Simulation summary

TiSiC₂ (#160) was studied in GGA-PBEsol, where its unit-cell volume (hexagonal axes, Z = 3) equals 139.0 Å³.